Simulation summary

With r2SCAN, we obtain for SrScPO (Pmc21) an electric field gradient Vzz at Sr of -3.85 ×10²¹ V/m², an asymmetry parameter of the electric field gradient at Sr of 0.54, a magnitude of the Sr quadrupole coupling constant of 28.4 MHz, a highest nuclear quadrupole resonance frequency of strontium of 4.62 MHz, an electric field gradient Vzz at Sc of -4.68 ×10²¹ V/m² and an asymmetry parameter of the electric field gradient at Sc of 0.98.

With r2SCAN, we obtain for Ti4Ru3Cu (Pmmm) an electric field gradient Vzz at Cu of -0.27 ×10²¹ V/m², an asymmetry parameter of the electric field gradient at Cu of 0.03, a magnitude of the Cu quadrupole coupling constant of 1.42 MHz and a highest nuclear quadrupole resonance frequency of copper of 0.711 MHz.

Calculations on Ca3Au4Al4 (Immm) with r2SCAN yield an electric field gradient Vzz at Al of 1.03 ×10²¹ V/m², an asymmetry parameter of the electric field gradient at Al of 0.79, a magnitude of the Al quadrupole coupling constant of 3.66 MHz and a highest nuclear quadrupole resonance frequency of aluminum of 1.00 MHz.

With r2SCAN, we obtain for Sr3Ga2Si4 (C2/m) an electric field gradient Vzz at Ga of 6.27 ×10²¹ V/m², an asymmetry parameter of the electric field gradient at Ga of 0.99, a magnitude of the Ga quadrupole coupling constant of 25.9 MHz and a highest nuclear quadrupole resonance frequency of gallium of 14.9 MHz.

With r2SCAN+rVV10, we obtain for Ba2GeTe2Se2 (P21/m) an electric field gradient Vzz at Ge of 1.52 ×10²¹ V/m², an asymmetry parameter of the electric field gradient at Ge of 0.27, a magnitude of the Ge quadrupole coupling constant of 7.19 MHz, a highest nuclear quadrupole resonance frequency of germanium of 1.19 MHz, an electric field gradient Vzz at Se of 31.8 ×10²¹ V/m² and an asymmetry parameter of the electric field gradient at Se of 0.04.

Calculations on KMnAs (P4/nmm) with r2SCAN+rVV10 yield an electric field gradient Vzz at K of 0.015 ×10²¹ V/m², an asymmetry parameter of the electric field gradient at K of 0.00, a magnitude of the K quadrupole coupling constant of 0.022 MHz, a highest nuclear quadrupole resonance frequency of potassium of 0.011 MHz, an electric field gradient Vzz at Mn of 2.19 ×10²¹ V/m² and an asymmetry parameter of the electric field gradient at Mn of 0.00.

With r2SCAN+rVV10, we obtain for Rb2CaZnAs2 (Ibam) an electric field gradient Vzz at As of -12.1 ×10²¹ V/m², an asymmetry parameter of the electric field gradient at As of 0.40, a magnitude of the As quadrupole coupling constant of 90.9 MHz and a highest nuclear quadrupole resonance frequency of arsenic of 46.6 MHz.

With r2SCAN, we obtain for RbSeO3F (Pnma) an electric field gradient Vzz at Rb of -1.42 ×10²¹ V/m², an asymmetry parameter of the electric field gradient at Rb of 0.43, a magnitude of the Rb quadrupole coupling constant of 4.59 MHz, a highest nuclear quadrupole resonance frequency of rubidium of 2.37 MHz, an electric field gradient Vzz at Se of 20.6 ×10²¹ V/m² and an asymmetry parameter of the electric field gradient at Se of 0.03.

Calculations on Cr3NiP2 (Pmc21) with r2SCAN yield an electric field gradient Vzz at Ni of 1.87 ×10²¹ V/m², an asymmetry parameter of the electric field gradient at Ni of 0.13, a magnitude of the Ni quadrupole coupling constant of 7.31 MHz and a highest nuclear quadrupole resonance frequency of nickel of 3.66 MHz.

Calculations on BaAgScTe2Se (Cmcm) with r2SCAN+rVV10 yield an electric field gradient Vzz at Se of 2.69 ×10²¹ V/m² and an asymmetry parameter of the electric field gradient at Se of 0.66.

With r2SCAN+rVV10, we obtain for Ruddlesden–Popper Cs3Pb2Br7 an electric field gradient Vzz at Pb of -4.53 ×10²¹ V/m² and an asymmetry parameter of the electric field gradient at Pb of 0.00.

Calculations on Sc6Hf2Zr (P-6m2) with r2SCAN yield an electric field gradient Vzz at Hf of 20.2 ×10²¹ V/m², an asymmetry parameter of the electric field gradient at Hf of 0.00, a magnitude of the Hf quadrupole coupling constant of 1645 MHz, a highest nuclear quadrupole resonance frequency of hafnium of 353 MHz, an electric field gradient Vzz at Zr of 6.79 ×10²¹ V/m² and an asymmetry parameter of the electric field gradient at Zr of 0.00.

With r2SCAN+U+rVV10, we obtain for Cs4LiMn3Br12 (Im-3m) an electric field gradient Vzz at Cs of -0.86 ×10²¹ V/m², an asymmetry parameter of the electric field gradient at Cs of 0.00, a magnitude of the Cs quadrupole coupling constant of 0.071 MHz, a highest nuclear quadrupole resonance frequency of cesium of 0.015 MHz, an electric field gradient Vzz at Li of 0.00 ×10²¹ V/m² and an electric field gradient Vzz at Mn of -2.78 ×10²¹ V/m².

With r2SCAN, we obtain for VCr4Ga (C2/m) an electric field gradient Vzz at V of 3.77 ×10²¹ V/m², an asymmetry parameter of the electric field gradient at V of 0.57, a magnitude of the V quadrupole coupling constant of 4.74 MHz, a highest nuclear quadrupole resonance frequency of vanadium of 0.981 MHz, an electric field gradient Vzz at Ga of 3.50 ×10²¹ V/m² and an asymmetry parameter of the electric field gradient at Ga of 0.57.

Calculations on Tl2CdMnF6 (Fm-3m) with r2SCAN+U yield an electric field gradient Vzz at Tl of -0.013 ×10²¹ V/m², an asymmetry parameter of the electric field gradient at Tl of 0.00, an electric field gradient Vzz at Cd of 0.00 ×10²¹ V/m², an electric field gradient Vzz at Mn of 0.023 ×10²¹ V/m², an asymmetry parameter of the electric field gradient at Mn of 0.00 and a magnitude of the Mn quadrupole coupling constant of 0.186 MHz.

Calculations on CsCuF4 (I4/mcm) with r2SCAN yield an electric field gradient Vzz at Cs of -5.55 ×10²¹ V/m², an asymmetry parameter of the electric field gradient at Cs of 0.00, a magnitude of the Cs quadrupole coupling constant of 0.460 MHz, a highest nuclear quadrupole resonance frequency of cesium of 0.099 MHz, an electric field gradient Vzz at Cu of -21.3 ×10²¹ V/m² and an asymmetry parameter of the electric field gradient at Cu of 0.01.